First-principles data

Calculations on a 6H-SrIrO3(010) slab in C2/c, no. 15 (half a plane of SrIrO termination above 2 O) with r2SCAN yield a site-projected magnetic moment of the outermost Ir atoms of 0.02 μB. Calculations on a perovskite ferrous titanate(100) slab in Pnma, no. 62 (2 O termination above O) with r2SCAN+U yield a site-projected magnetic moment of the outermost Fe atoms of 3.37 μB. Calculations on a Heusler Ni2FeGa(110) slab (Ni2FeGa termination above Ni2FeGa) with r2SCAN yield a site-projected magnetic moment of the outermost Ni atoms of 0.57 μB and a site-projected magnetic moment of the outermost Fe atoms of 3.26 μB. With r2SCAN, we obtain for the (100) surface of Mo2FeB2 in P4/mbm (ending in half a plane of Fe over B) a site-projected magnetic moment of the outermost Fe atoms of 3.04 μB. Calculations on a C10H12MnN2O6(110) slab in C2/c, no. 15 (H (out of NH2) termination above H (out of CH), H (out of OH), C (out of C2H), C, H, H, CH (out of C2H), O (out of OH), C (out of CH), NH (out of NH2) and CO) with r2SCAN+rVV10 yield a site-projected magnetic moment of the outermost Mn atoms of 4.23 μB. Calculations on the (100) surface of Sc3Co2Ge3 in Cmcm (ending in Sc3Co2Ge3 over Sc3Co2Ge3) with r2SCAN yield a site-projected magnetic moment of the outermost Co atoms of 1.63 μB. Calculations on the (10-11) surface of Fe2(SeO3)3 in P63/m (ending in O over Se) with r2SCAN+U yield a site-projected magnetic moment of the outermost Fe atoms of 3.79 μB. With r2SCAN, we obtain for a tetragonal chromium monoboride(112) slab (B termination above Cr) a site-projected magnetic moment of the outermost Cr atoms of 0.51 μB. Calculations on the (010) surface of Mn5Ge2 in Ibam (ending in half a plane of Mn over Mn and Ge) with r2SCAN yield a site-projected magnetic moment of the outermost Mn atoms of 4.12 μB. With r2SCAN+U, we obtain for a Mn(PO4)F(100) slab in P-1, no. 2 (half a plane of Mn termination above F) a site-projected magnetic moment of the outermost Mn atoms of 3.16 μB. With r2SCAN, we obtain for a L12 TaCo3(111) slab in Pm-3m, no. 221 (TaCo3 termination above TaCo3) a site-projected magnetic moment of the outermost Co atoms of 1.42 μB. With r2SCAN, we obtain for the (10-11) surface of Ti4CrC5 in R-3m (ending in half a plane of C over Ti, C, Ti, C and Cr) a site-projected magnetic moment of the outermost Cr atoms of 1.16 μB. With r2SCAN, we obtain for a NiIrO4(100) slab in Cmmm, no. 65 (O termination above NiIrO2) a site-projected magnetic moment of the outermost Ni atoms of 1.51 μB. Calculations on the (20-1) surface of Y2Mn2B2C in C2/m (ending in B over Mn) with r2SCAN yield a site-projected magnetic moment of the outermost Mn atoms of 2.71 μB. Calculations on a Mn3As(010) slab in Cmcm, no. 63 (Mn termination above As) with r2SCAN yield a site-projected magnetic moment of the outermost Mn atoms of 4.23 μB.